First-principles data

1. amorphous O0.5714In0.1429Ga0.1429Zn0.1429, Sb(In) center, site-averaged: HSE (remark: this method failed its lab check; a learned potential made the glass) (+/0) charge transition level above the VBM 1.81 eV, (+/0) charge transition level below the CBM 0.88 eV, (2+/0) charge transition level above the VBM 2.23 eV, (2+/0) charge transition level below the CBM 0.46 eV
2. cubic Cd3BeTe4 [#215], Be vacancy: r2SCAN+rVV10 with HSE06 band edges (remark: further charges may be stable) (-/2-) charge transition level above the VBM 0.60 eV, (-/2-) charge transition level below the CBM 1.50 eV
3. chalcopyrite copper aluminum disulfide, Mg-for-Cu substitution: r2SCAN with HSE06 band edges (+/-) charge transition level above the VBM 2.60 eV, (+/-) charge transition level below the CBM 0.56 eV
4. CdZn4Te4S [Imm2], In on Cd's site: HSE (+/0) charge transition level above the VBM 1.67 eV, (+/0) charge transition level below the CBM 0.34 eV, (0/-) charge transition level above the VBM 1.68 eV, (0/-) charge transition level below the CBM 0.33 eV
5. Sr5V3O12F [P63/m], O vacancy, site 6h at 0.53 0.13 0.25: HSE (remark: further charges may be stable) (2+/+) charge transition level above the VBM 3.48 eV, (2+/+) charge transition level below the CBM 2.18 eV, (+/0) charge transition level above the VBM 4.03 eV, (+/0) charge transition level below the CBM 1.63 eV
6. wurtzite AlN [P63mc], Si on Al's site: HSE (+/-) charge transition level above the VBM 5.54 eV, (+/-) charge transition level below the CBM 0.06 eV
7. orthorhombic palladium disulfide, F-for-S substitution: HSE (remark: further charges may be stable) (0/-) charge transition level above the VBM 0.22 eV, (0/-) charge transition level below the CBM 0.64 eV
8. tetragonal MgCd2ZnSe4 [#82], Li-for-Mg substitution: r2SCAN+rVV10 with HSE06 band edges (remark: further charges may be stable) (+/-) charge transition level above the VBM 0.18 eV, (+/-) charge transition level below the CBM 2.04 eV
9. Ge2ON2 [Cmc21], Al on Ge's site: r2SCAN with HSE06 band edges (remark: further charges may be stable) (0/-) charge transition level above the VBM 1.39 eV, (0/-) charge transition level below the CBM 3.04 eV
10. AgBi2InS5 [Cmc21], Sn on Bi's site, site 4a at 0 0.35 0.28: r2SCAN with HSE06 band edges (remark: further charges may be stable) (+/-) charge transition level above the VBM 0.07 eV, (+/-) charge transition level below the CBM 1.80 eV
11. Ba2InSbSe5 [Cmc21], Te on Sb's site: r2SCAN+rVV10 with HSE06 band edges (remark: further charges may be stable; By its imaginary polar vibration the perfect crystal would distort at 0 K, and these numbers are for the undistorted form) (+/-) charge transition level above the VBM 0.87 eV, (+/-) charge transition level below the CBM 0.61 eV
12. orthorhombic LaInS3 [#62], S vacancy, site 4c at 0.35 0.25 0.51: r2SCAN with HSE06 band edges (remark: further charges may be stable) (2+/0) charge transition level above the VBM 1.44 eV, (2+/0) charge transition level below the CBM 0.35 eV
13. KScO2 [R-3m], K on Sc's site: HSE (remark: further charges may be stable) (-/2-) charge transition level above the VBM 1.24 eV, (-/2-) charge transition level below the CBM 4.12 eV
14. half-Heusler hafnium nickel tin [#216], interstitial H: r2SCAN with HSE06 band edges (+/0) charge transition level above the VBM 0.45 eV, (+/0) charge transition level below the CBM 0.01 eV
15. monoclinic SrTiSiO5 [#15], Sr vacancy: DD-RSH-CAM (remark: further charges may be stable) (4+/2+) charge transition level above the VBM 1.75 eV, (4+/2+) charge transition level below the CBM 4.40 eV, (2+/-) charge transition level above the VBM 2.10 eV, (2+/-) charge transition level below the CBM 4.05 eV, (-/2-) charge transition level above the VBM 2.31 eV, (-/2-) charge transition level below the CBM 3.84 eV
16. h-boron nitride, N vacancy: PBE0 (+/0) charge transition level above the VBM 3.73 eV, (0/-) charge transition level above the VBM 4.66 eV
17. triclinic Mg2V2O7 (magnesium pyrovanadate) [#2], vanadium-on-Mg antisite defect, site 2i at 0.07 0.29 0.58: DD-RSH-CAM (remark: further charges may be stable) (3+/2+) charge transition level above the VBM 0.90 eV, (3+/2+) charge transition level below the CBM 5.64 eV, (2+/+) charge transition level above the VBM 2.32 eV, (2+/+) charge transition level below the CBM 4.23 eV, (+/0) charge transition level above the VBM 2.97 eV, (+/0) charge transition level below the CBM 3.58 eV
18. pyrochlore lutetium stannate, Ce-for-Lu substitution: HSE (+/0) charge transition level above the VBM 2.33 eV, (+/0) charge transition level below the CBM 2.09 eV
19. monoclinic Ca2Zr3O8 [#12], Ca-on-Zr antisite defect, site 2a at 0 0 0: HSE (0/2-) charge transition level above the VBM 1.35 eV, (0/2-) charge transition level below the CBM 4.05 eV
20. alpha-aluminum oxide, defect pair of a Mg-for-Al substitution and a La-for-Al substitution: HSE (0/-) charge transition level above the VBM 1.49 eV, (0/-) charge transition level below the CBM 6.62 eV
21. monoclinic BiGaIr2S6 [#11], Bi-on-Ir antisite defect, site 2e at 0.46 0.25 0.35: HSE (remark: further charges may be stable) (2+/+) charge transition level above the VBM 0.24 eV, (2+/+) charge transition level below the CBM 1.40 eV, (+/0) charge transition level above the VBM 0.53 eV, (+/0) charge transition level below the CBM 1.12 eV
22. MgCdTe2 [I-42d], Cd vacancy: r2SCAN+rVV10 with HSE06 band edges (-/2-) charge transition level above the VBM 1.23 eV, (-/2-) charge transition level below the CBM 1.23 eV
23. monoclinic Ag6W3O8(TeO3)4 [#15], Mn-for-Te substitution: HSE (remark: further charges may be stable) (2+/+) charge transition level above the VBM 0.10 eV, (2+/+) charge transition level below the CBM 3.79 eV, (+/0) charge transition level above the VBM 0.11 eV, (+/0) charge transition level below the CBM 3.78 eV, (0/-) charge transition level above the VBM 1.28 eV, (0/-) charge transition level below the CBM 2.61 eV
24. monoclinic hafnia [#14], defect pair of interstitial H and an O vacancy: HSE (remark: the atom fills the vacancy) (3+/+) charge transition level above the VBM 2.26 eV, (3+/+) charge transition level below the CBM 3.43 eV, (+/-) charge transition level above the VBM 5.12 eV, (+/-) charge transition level below the CBM 0.56 eV